Computed values

Within DFT (r2SCAN), hexagonal C₃Sr₃Te in P6̄m2 is found to have a conduction-band effective mass parallel to the ab plane of 1.9 mₑ and an electron effective mass along c of 0.61 mₑ.